First-principles data

Calculations on holes in Pb2CdUO6 [No. 14] with HSE06 with spin–orbit coupling yield a Seebeck coefficient S at T = 600 K and doping concentration 1e+18 cm⁻³ of 706 μV K⁻¹, a Seebeck coefficient S at T = 600 K and doping concentration 1e+19 cm⁻³ of 508 μV K⁻¹, a Seebeck coefficient S at T = 600 K and doping concentration 1e+20 cm⁻³ of 312 μV K⁻¹ and a Seebeck coefficient S at T = 600 K and doping concentration 1e+21 cm⁻³ of 134 μV K⁻¹. Calculations on holes in berlinite (AlPO4) with r2SCAN with spin–orbit coupling (remark: The holes are so heavy that they may hop rather than move in bands, which the calculation assumes) yield a Seebeck coefficient S at T = 600 K and doping concentration 1e+18 cm⁻³ of 842 μV K⁻¹, a Seebeck coefficient S at T = 600 K and doping concentration 1e+19 cm⁻³ of 643 μV K⁻¹, a Seebeck coefficient S at T = 600 K and doping concentration 1e+20 cm⁻³ of 445 μV K⁻¹ and a Seebeck coefficient S at T = 600 K and doping concentration 1e+21 cm⁻³ of 248 μV K⁻¹.